Calculated properties

Pd-Ag-Ga compound Pd7AgGa2 in No. 139 | DFT (r2SCAN) | average interband ε₂ between 800 and 2500 nm: 32
Zr3NbTe8 (zirconium niobium telluride) in No. 166 | r2SCAN+rVV10 | average interband ε₂ between 800 and 2500 nm: 13
CaScAu2Si2 in P-6m2 | DFT (r2SCAN) | average interband ε₂ between 800 and 2500 nm: 19
CaAuSn in Pnma | DFT (r2SCAN) | average interband ε₂ between 800 and 2500 nm: 20
Y-Ti-Rh compound YTiRh2 in No. 123 | DFT (r2SCAN) | average interband ε₂ between 800 and 2500 nm: 33
Y3RhGa3Ge2 (yttrium rhodium gallium germanide) in No. 189 | DFT (r2SCAN) | average interband ε₂ between 800 and 2500 nm: 15
TbIrSi (terbium iridium silicide) in No. 62 | DFT (r2SCAN) | average interband ε₂ between 800 and 2500 nm: 23
Cu5Au6Si in Immm | DFT (r2SCAN) | average interband ε₂ between 800 and 2500 nm: 37